crystal  symmetry  case  theory  remark  result
post-perovskite magnesium metagermanate  -  Mg_Ge, in the growth that favours it most  r2SCAN with HSE06 band edges  further charges may be stable  formation energy at the VBM for charge state -1 4.20 eV; formation energy at the VBM for charge state -2 6.04 eV
cubic double perovskite barium magnesium tungstate  -  V_Mg, in the growth that favours it most  r2SCAN with HSE06 band edges  -  formation energy at the VBM for charge state -2 5.33 eV
ordered Ge₀.₁₈₇₅Si₀.₈₁₂₅  P1  As_Ge, site 1a at 0.87 0.55 0.73, in the growth that favours it most  r2SCAN with HSE06 band edges  further charges may be stable  formation energy at the VBM for charge state +1 -0.18 eV; formation energy at the VBM for charge state 0 0.90 eV
wurtzite-derived Mg2SbN3  Cmc21  Sb on N's site, site 8b at 0.16 0.17 0.39, in equilibrium with the phases into which the crystal would decompose  r2SCAN with HSE06 band edges  further charges may be stable  formation energy at the VBM for charge state +3 0.86 eV; formation energy at the VBM for charge state +2 1.66 eV; formation energy at the VBM for charge state +1 2.89 eV; formation energy at the VBM for charge state 0 4.46 eV; formation energy at the VBM for charge state -1 7.85 eV; formation energy at the VBM for charge state -2 10.56 eV
SbSe2  C2/m  I on Se's site, site 4i at 0.35 0 0.4, in the growth that favours it most  r2SCAN+rVV10 with HSE06 band edges  further charges may be stable  formation energy at the VBM for charge state +1 0.87 eV; formation energy at the VBM for charge state -1 3.09 eV
monoclinic strontium orthosilicate  -  P_Si, in the growth that favours it most  r2SCAN with HSE06 band edges  further charges may be stable  formation energy at the VBM for charge state +1 -3.91 eV; formation energy at the VBM for charge state -1 6.37 eV
SrLaInO₄ (strontium lanthanum indium oxide)  Pca2₁  Hᵢ, in the growth that favours it most  r2SCAN with HSE06 band edges  -  formation energy at the VBM for charge state +1 -1.46 eV; formation energy at the VBM for charge state -1 4.72 eV
Cu2O  Pn-3m  interstitial H, in the growth that favours it most  r2SCAN with HSE06 band edges  -  formation energy at the VBM for charge state 0 1.72 eV; formation energy at the VBM for charge state -1 3.42 eV
Bi₂Te₂O₅(TeO₃)₂  P2₁/c  Sn_Bi, site 4e at 0.14 0.12 0.08, in the growth that favours it most  r2SCAN with HSE06 band edges  -  formation energy at the VBM for charge state 0 2.00 eV; formation energy at the VBM for charge state -1 3.89 eV
M-type lutetium tantalate  -  vanadium atom occupying a tantalum lattice site, in the growth that favours it most  r2SCAN with HSE06 band edges  further charges may be stable  formation energy at the VBM for charge state -1 3.95 eV; formation energy at the VBM for charge state -2 8.07 eV
ordered MgSn₀.₅Si₀.₅P₂  I4̄  Pr_Mg, site 2c at 0 0.5 0.25, in the growth that favours it most  r2SCAN with HSE06 band edges  -  formation energy at the VBM for charge state +1 0.49 eV; formation energy at the VBM for charge state 0 2.59 eV; formation energy at the VBM for charge state -1 4.69 eV
CuAu-ordered In₀.₅Al₀.₅As  -  Mg_Al, in the growth that favours it most  r2SCAN+rVV10 with HSE06 band edges  -  formation energy at the VBM for charge state 0 0.95 eV; formation energy at the VBM for charge state -1 0.99 eV
Zn7P10  Fdd2  P vacancy, site 16b at 0.04 0.44 0.86, in the growth that favours it most  r2SCAN with HSE06 band edges  further charges may be stable  formation energy at the VBM for charge state +1 0.62 eV; formation energy at the VBM for charge state 0 1.68 eV; formation energy at the VBM for charge state -1 2.48 eV
ordered Mg₀.₅Hg₀.₂₅Zn₀.₂₅Se  I4̄2m  Li_Zn, in the growth that favours it most  r2SCAN+rVV10 with HSE06 band edges  further charges may be stable  formation energy at the VBM for charge state +1 0.63 eV; formation energy at the VBM for charge state -1 1.46 eV
Ba₂YAlSe₅ (barium yttrium aluminum selenide)  P1̄  V_Se, site 2i at 0.01 0.76 0.51, in the growth that favours it most  r2SCAN+rVV10 with HSE06 band edges  further charges may be stable  formation energy at the VBM for charge state +2 -1.38 eV; formation energy at the VBM for charge state +1 -0.10 eV; formation energy at the VBM for charge state 0 1.31 eV
Bi₂Si₃O₉  P6₃/m  Sm_Bi, in the growth that favours it most  r2SCAN with HSE06 band edges  -  formation energy at the VBM for charge state +1 -0.03 eV; formation energy at the VBM for charge state 0 0.48 eV
Sc₃InS₆ (scandium indium sulfide)  R3  Cr_Sc, site 3a at 0 0 0.2, in the growth that favours it most  r2SCAN with HSE06 band edges  -  formation energy at the VBM for charge state +3 0.47 eV; formation energy at the VBM for charge state +2 -0.03 eV; formation energy at the VBM for charge state +1 0.07 eV; formation energy at the VBM for charge state 0 0.31 eV; formation energy at the VBM for charge state -1 2.42 eV
Rb2Zn2AsP  P-6m2  Ba on Rb's site, in the growth that favours it most  r2SCAN+rVV10 with HSE06 band edges  -  formation energy at the VBM for charge state +1 -0.14 eV; formation energy at the VBM for charge state 0 1.02 eV
BaMoO₃(SeO₃)  P2₁/c  K_Ba, in the growth that favours it most  r2SCAN with HSE06 band edges  -  formation energy at the VBM for charge state +1 1.22 eV; formation energy at the VBM for charge state 0 1.52 eV; formation energy at the VBM for charge state -1 2.60 eV
Mg₂InSbN₄  Pmn2₁  V_Mg, in equilibrium with the phases into which the crystal would decompose  r2SCAN with HSE06 band edges  further charges may be stable  formation energy at the VBM for charge state +4 2.48 eV; formation energy at the VBM for charge state +3 2.47 eV; formation energy at the VBM for charge state +2 2.78 eV; formation energy at the VBM for charge state +1 4.13 eV; formation energy at the VBM for charge state 0 5.24 eV
ordered Cd₀.₅Zn₀.₅GeP₂  I4̄  Cd_Zn, in the growth that favours it most  r2SCAN with HSE06 band edges  -  formation energy at the VBM for charge state 0 0.01 eV
Bi5O7(NO3)  P21/c  Zr on Bi's site, site 4e at 0.35 0.69 0.91, in equilibrium with the phases into which the crystal would decompose  r2SCAN with HSE06 band edges  further charges may be stable  formation energy at the VBM for charge state +1 -0.33 eV
GaAl₂P₃ (gallium aluminum phosphide)  Cc  Ga_Al, site 4a at 0.5 0.08 0.5, in the growth that favours it most  r2SCAN with HSE06 band edges  -  formation energy at the VBM for charge state 0 0.00 eV
strontium disulfide  I4/mcm  Se_S, in the growth that favours it most  r2SCAN with HSE06 band edges  -  formation energy at the VBM for charge state 0 0.16 eV; formation energy at the VBM for charge state -1 2.12 eV; formation energy at the VBM for charge state -2 4.38 eV